Computed values

Si5GeC6 (space group P31m) by PET-OMat-S (machine-learned potential) → ΔE_mix vs. P63mc SiC and P63mc GeC 1.949 meV per atom